r2SCAN run on orthorhombic Ca1 La1 Pt1 Rh1 (Amm2) (remark: metallic, and in good metals electrons carry most of the heat) finished: bulk-to-shear modulus ratio = 2.84, longitudinal speed of sound = 3.62 km s⁻¹, transverse sound velocity = 1.77 km s⁻¹, Debye velocity = 1.99 km s⁻¹, characteristic Debye temperature Θ = 207 K, κ_L,min = 0.49 W/m-K
r2SCAN run on tetragonal Ga2 Ir2 Mg1 (P4/mbm) (remark: metallic, and in good metals electrons carry most of the heat) finished: bulk-to-shear modulus ratio = 2.89, longitudinal speed of sound = 4.69 km s⁻¹, transverse sound velocity = 2.28 km s⁻¹, Debye velocity = 2.57 km s⁻¹, characteristic Debye temperature Θ = 308 K, κ_L,min = 0.84 W/m-K
r2SCAN+rVV10 run on orthorhombic Ca1 Hg1 Na2 Sb2 (Pmc2_1) finished: bulk-to-shear modulus ratio = 1.87, longitudinal speed of sound = 3.34 km s⁻¹, transverse sound velocity = 1.87 km s⁻¹, Debye velocity = 2.08 km s⁻¹, characteristic Debye temperature Θ = 206 K, κ_L,min = 0.43 W/m-K
r2SCAN run on monoclinic Al3 N3 Sc2 Ti4 (C2/c) (remark: metallic, and in good metals electrons carry most of the heat) finished: bulk-to-shear modulus ratio = 1.33, longitudinal speed of sound = 8.50 km s⁻¹, transverse sound velocity = 5.21 km s⁻¹, Debye velocity = 5.75 km s⁻¹, characteristic Debye temperature Θ = 711 K, κ_L,min = 1.8 W/m-K
r2SCAN run on monoclinic Hf1 O6 Pt1 Sr2 (P2_1/c) finished: bulk-to-shear modulus ratio = 2.15, longitudinal speed of sound = 5.95 km s⁻¹, transverse sound velocity = 3.19 km s⁻¹, Debye velocity = 3.56 km s⁻¹, characteristic Debye temperature Θ = 451 K, κ_L,min = 1.2 W/m-K
r2SCAN+U run on BaSrFeO4 (Cmcm) (remark: metallic, and in good metals electrons carry most of the heat) finished: bulk-to-shear modulus ratio = 1.93, longitudinal speed of sound = 5.70 km s⁻¹, transverse sound velocity = 3.16 km s⁻¹, Debye velocity = 3.52 km s⁻¹, characteristic Debye temperature Θ = 433 K, κ_L,min = 1.1 W/m-K
r2SCAN run on monoclinic Ba1 Ca1 O3 Pd1 (C2/m) finished: bulk-to-shear modulus ratio = 2.07, longitudinal speed of sound = 5.39 km s⁻¹, transverse sound velocity = 2.92 km s⁻¹, Debye velocity = 3.26 km s⁻¹, characteristic Debye temperature Θ = 391 K, κ_L,min = 1.0 W/m-K
r2SCAN run on cubic Al1 Cu3 (Pm-3n) (remark: metallic, and in good metals electrons carry most of the heat) finished: bulk-to-shear modulus ratio = 3.40, longitudinal speed of sound = 5.26 km s⁻¹, transverse sound velocity = 2.42 km s⁻¹, Debye velocity = 2.72 km s⁻¹, characteristic Debye temperature Θ = 352 K, κ_L,min = 1.1 W/m-K
r2SCAN run on orthorhombic As1 S1 Y1 (Pnma) finished: bulk-to-shear modulus ratio = 1.47, longitudinal speed of sound = 5.67 km s⁻¹, transverse sound velocity = 3.39 km s⁻¹, Debye velocity = 3.75 km s⁻¹, characteristic Debye temperature Θ = 406 K, κ_L,min = 0.92 W/m-K
r2SCAN run on rhombohedral Mg3 O4 Zn1 (R-3m) finished: bulk-to-shear modulus ratio = 1.56, longitudinal speed of sound = 8.47 km s⁻¹, transverse sound velocity = 4.98 km s⁻¹, Debye velocity = 5.52 km s⁻¹, characteristic Debye temperature Θ = 779 K, κ_L,min = 2.3 W/m-K
r2SCAN run on orthorhombic Al5 Zn1 (Cmmm) (remark: metallic, and in good metals electrons carry most of the heat) finished: bulk-to-shear modulus ratio = 2.05, longitudinal speed of sound = 6.52 km s⁻¹, transverse sound velocity = 3.55 km s⁻¹, Debye velocity = 3.96 km s⁻¹, characteristic Debye temperature Θ = 470 K, κ_L,min = 1.2 W/m-K
r2SCAN+rVV10 run on Ag3In2GaSe6 (C2) finished: bulk-to-shear modulus ratio = 4.24, longitudinal speed of sound = 3.55 km s⁻¹, transverse sound velocity = 1.51 km s⁻¹, Debye velocity = 1.70 km s⁻¹, characteristic Debye temperature Θ = 170 K, κ_L,min = 0.41 W/m-K
r2SCAN+rVV10 run on monoclinic C4H14Br4N2Sn (P2_1/c) finished: bulk-to-shear modulus ratio = 2.30, longitudinal speed of sound = 2.59 km s⁻¹, transverse sound velocity = 1.36 km s⁻¹, Debye velocity = 1.52 km s⁻¹, characteristic Debye temperature Θ = 195 K, κ_L,min = 0.55 W/m-K
r2SCAN run on Ti4CrIn3 (P4/mmm) (remark: metallic, and in good metals electrons carry most of the heat) finished: bulk-to-shear modulus ratio = 2.05, longitudinal speed of sound = 5.16 km s⁻¹, transverse sound velocity = 2.81 km s⁻¹, Debye velocity = 3.13 km s⁻¹, characteristic Debye temperature Θ = 357 K, κ_L,min = 0.88 W/m-K
r2SCAN+rVV10 run on cubic caesium hydride (Pm-3m) finished: bulk-to-shear modulus ratio = 1.28, longitudinal speed of sound = 2.77 km s⁻¹, transverse sound velocity = 1.71 km s⁻¹, Debye velocity = 1.89 km s⁻¹, characteristic Debye temperature Θ = 188 K, κ_L,min = 0.39 W/m-K
r2SCAN run on tetragonal Al4 Ga1 Zn4 (I4/mmm) (remark: metallic, and in good metals electrons carry most of the heat) finished: bulk-to-shear modulus ratio = 4.24, longitudinal speed of sound = 4.63 km s⁻¹, transverse sound velocity = 1.96 km s⁻¹, Debye velocity = 2.22 km s⁻¹, characteristic Debye temperature Θ = 265 K, κ_L,min = 0.77 W/m-K